BaLu₂O₄ (space group Pnma) | r²SCAN | calculated E_P at the smallest direct gap: 0.00 eV